Computed values

compound	symmetry	functional	result
RbLaO$_{2}$	R-3m, No. 166	CHGNet 0.3.0 (machine-learned potential)	unit cell volume (hexagonal axes, 12 atoms) 244.1 Å³
Hf$_{4}$Cu$_{4}$Sn$_{2}$Si$_{2}$As$_{3}$P	Fmm2, No. 42	PBEsol	unit cell volume (64 atoms) 1044 Å³
L12 ZrIr3	Pm-3m	PBEsol	unit cell volume 60.92 Å³; number of atoms in the cell 4
As$_{2}$S$_{2}$Te	I4$_{1}$md, No. 109	MACE-MPA-0 (machine-learned potential)	unit cell volume 573.8 Å³; number of atoms in the cell 20